{"formula": "CsLiHgS2 (cesium lithium mercury sulfide)", "sg": "#67", "case": "Li_Hg", "xc": "HSE", "(-/+) thermodynamic transition level above the valence band edge [eV]": 1.23, "(-/+) thermodynamic transition level below the conduction band edge [eV]": 2.26}
{"formula": "FeNF2", "sg": "C2/m", "xc": "r2SCAN+U+rVV10", "effective mass of holes in the c direction [m0]": 11, "effective hole mass parallel to b [m0]": 12}
{"formula": "MnCuAl2 intermetallic", "sg": "#139", "case": "double counting: fixed, bands: r2scan, kelvin: 600", "xc": "r2SCAN+DMFT at 600 K with a fixed double counting", "magnetic-ion contribution to the states at the poorer edge of the DMFT gap (0 if there is no gap or a wide band sets it) [%]": 0.00}
{"formula": "V3LiO3F7", "sg": "#1", "xc": "r2SCAN+U", "average volume per atom [Å3/atom]": 12.0}
{"formula": "LaAc2NpO8 (lanthanum actinium neptunium oxide)", "sg": "#10", "xc": "r²SCAN", "n(La 5d) per atom summed over filled states": 1.1, "DOS-weighted average of E − E_VBM over occupied La 5d states [eV]": -1.94, "n(La 4f) per atom summed over filled states": 0.2, "DOS-weighted average of E − E_VBM over occupied La 4f states [eV]": -0.88, "n(Ac 6d) per atom summed over filled states": 1.1, "DOS-weighted average of E − E_VBM over occupied Ac 6d states [eV]": -2.37}
{"formula": "CaAg7Al5 intermetallic", "sg": "#44", "xc": "r²SCAN", "average partial charge on calcium by Bader partitioning [e]": 1.40, "average partial charge on silver by Bader partitioning [e]": -0.75, "average partial charge on aluminum by Bader partitioning [e]": 0.77}
{"formula": "C34H30N2NiO12", "sg": "P-1", "xc": "HSE", "theoretical bandgap [eV]": 3.29}
{"formula": "NiPd2As2 (nickel palladium arsenide)", "sg": "#72", "xc": "r²SCAN", "n(As 4p) per atom summed over filled states": 3.5, "band center ε_4p − EF of occupied As states [eV]": -4.17}
{"formula": "MoCoTeO6", "sg": "#18", "case": "at 300 kelvin", "xc": "r2SCAN+U+rVV10", "phonon thermal conductivity [W m-1 K-1]": 2.6, "κL (isotopically pure) [W m-1 K-1]": 2.6, "κph with boundary scattering for 100 nm grains [W m-1 K-1]": 2.2, "lattice thermal diffusivity (D_lat) [mm²/s]": 1.1, "volumetric specific heat at constant volume [MJ/(m³ K)]": 2.46, "heat-capacity-weighted anharmonic phonon linewidth as a percentage of frequency": 3.0}
{"formula": "MgZnPt3Si", "sg": "R3m", "xc": "vdW-DF3-opt2", "near-Fermi-level density of states (DOS, window half-width ≈ 0.4 eV) [states/eV per atom]": 0.253}
{"formula": "Mn2Co5GeB2", "sg": "P4/mbm", "xc": "r²SCAN", "unscreened plasma frequency [eV]": 2.72, "rms band velocity at the Fermi level [×10⁵ m/s]": 2.47, "ρ·λ [×10⁻¹⁶ Ω m²]": 17.9, "ħω_p,min [eV]": 2.21, "Drude plasma energy (maximum over directions) [eV]": 3.52, "ρ0λ along the best axis [×10⁻¹⁶ Ω m²]": 10.9}
{"formula": "rubidium dihydrogen phosphite (RbH2PO3)", "sg": "#14", "case": "Sr_Rb, Wyckoff position 4e at (0.05, 0.02, 0.23), chemical potentials fixed by the host's decomposition products", "xc": "r2SCAN with HSE06 band edges", "midgap formation energy [eV]": 0.91}
{"formula": "Sr3Fe2O5", "sg": "Immm", "xc": "r2SCAN+U", "root-mean-square displacement of oxygen atoms along a at 298 K [Å]": 0.110, "√⟨u_b²⟩ of O at 298 K [Å]": 0.078, "O c-axis RMS displacement at 298 K [Å]": 0.076}
{"formula": "ordered BeGe0.5Si0.5N2", "sg": "#82", "case": "mobile electrons", "xc": "r2SCAN+SOC", "S at carrier concentration 1e+18 cm⁻³ and T = 900 K [uV/K]": -603, "S at carrier concentration 1e+19 cm⁻³ and T = 900 K [uV/K]": -406, "S at carrier concentration 1e+20 cm⁻³ and T = 900 K [uV/K]": -218, "S at carrier concentration 1e+21 cm⁻³ and T = 900 K [uV/K]": -75}
{"formula": "CdNiF4 (cadmium nickel fluoride)", "sg": "#65", "case": "(010) slab, 10.4 Å thick", "xc": "GGA-PBEsol", "CBM depth below vacuum [eV]": 5.65}
{"formula": "La5Ga2Te (lanthanum gallium telluride)", "sg": "#140", "xc": "r²SCAN", "remark": "metallic, and in good metals electrons carry most of the heat", "longitudinal acoustic velocity [km/s]": 3.21, "transverse sound velocity [km/s]": 1.69, "average sound velocity [km/s]": 1.88, "Debye temperature θD [K]": 178, "minimum lattice thermal conductivity κ_min [W m-1 K-1]": 0.37}